| compound | symmetry | case | functional | remark | cleaving energy [J/m²] |
|---|---|---|---|---|---|
| Sn2SeS3 | P-3m1 | sheet, 2 layers | PET-OMat-S+D3(BJ) (machine-learned potential) | - | 0.34 |
| monoclinic Sn₂Ge₂SeTe₃ | No. 6 | nanosheet, N = 2 layers | rev-vdW-DF2 | doubtful | 0.43 |
| InGaSe2 | P63mc | sheet, 2 layers | PET-MAD-S 1.6+D3(BJ) (machine-learned potential) | - | 0.30 |
| orthorhombic GeAsSe | No. 52 | nanosheet, N = 3 layers | PBE+D3(BJ) | - | 0.38 |
| rhombohedral Bi₂Te₂Se | No. 166 | nanosheet, 1 monolayer | PET-MAD-S 1.6+D3(BJ) (machine-learned potential) | - | 0.34 |
| monoclinic InS | No. 12 | nanosheet, N = 2 layers | PBE+D3(BJ) | - | 0.56 |
| hexagonal GaSe | No. 187 | nanosheet, N = 2 layers | LDA | - | 0.14 |
| rhombohedral ZnIn₂S₄ | No. 160 | nanosheet, 1 monolayer | PBE+D3 | - | 0.70 |
| monoclinic Sn₄S₇Se | No. 8 | nanosheet, 1 monolayer | MACE-MPA-0+D3(BJ) (machine-learned potential) | - | 0.36 |
| monoclinic HfZrS₄ | No. 12 | nanosheet, N = 2 layers | PBE+D3(BJ) | - | 0.42 |
| tetragonal AgCdSb₃ | No. 107 | nanosheet, 1 monolayer | LDA | - | 0.46 |
| monoclinic NbMoS₄ | No. 8 | nanosheet, 1 monolayer | PBE+D3(BJ) | - | 0.59 |
| 2H-NbS₂ | - | nanosheet, N = 4 layers | r2SCAN+D3(BJ) | - | 0.46 |
| CrCl3 | C2/m | sheet, 2 layers | rev-vdW-DF2 | - | 0.22 |
| PbTiCl3I3 | P3 | sheet, 1 layer | PBE+D3(BJ) | - | 0.19 |
| trigonal GeSSe | No. 156 | nanosheet, 1 monolayer | PBE+D3(BJ) | - | 0.37 |
| trigonal HfTe₂ | No. 164 | nanosheet, N = 4 layers | PBE+D3(BJ) | - | 0.55 |
| tetragonal SnCuO₂ | No. 99 | nanosheet, N = 2 layers | PBE+D3(BJ) | doubtful | 0.43 |
| hexagonal InTe | No. 194 | nanosheet, N = 2 layers | PET-MAD-S 1.6+D3(BJ) (machine-learned potential) | - | 0.30 |
| monoclinic WMoS₄ | No. 8 | nanosheet, N = 2 layers | PBE+D3(BJ) | - | 0.56 |
| PbSn3O4 | Pmm2 | sheet, 2 layers | MACE-MPA-0+D3(BJ) (machine-learned potential) | - | 0.64 |
| monoclinic TaMoSe₄ | No. 8 | nanosheet, 1 monolayer | PBE+D3(BJ) | - | 0.61 |
| 1T-HfSe₂ | - | nanosheet, N = 4 layers | PBE+D3(BJ) | - | 0.46 |
| monoclinic WMoS₂Se₂ | No. 6 | nanosheet, N = 2 layers | r2SCAN+D3(BJ) | - | 0.46 |
| 3R-WS2 | R3m | sheet, 4 layers | r2SCAN+rVV10 | - | 0.38 |
| trigonal In₂SeS | No. 164 | nanosheet, 1 monolayer | LDA | - | 0.20 |
| rhombohedral Bi₂S₃ | No. 166 | nanosheet, 1 monolayer | PET-OMat-S+D3(BJ) (machine-learned potential) | - | 0.32 |
| hexagonal NbOSe | No. 186 | nanosheet, N = 2 layers | PBE+D3(BJ) | - | 0.53 |
| rhombohedral BiSbTe₃ | No. 160 | nanosheet, N = 2 layers | PBE+D3 | - | 0.37 |
| 2H-SnS₂ | No. 164 | nanosheet, 1 monolayer | r2SCAN+D3(BJ)-ATM | - | 0.22 |
| orthorhombic WMoSe₂Te₂ | No. 31 | nanosheet, N = 2 layers | r2SCAN+D3(BJ) | - | 0.47 |
| tetradymite-type Sb₂SeTe₂ | No. 166 | nanosheet, N = 3 layers | PBE+D3(BJ) | - | 0.49 |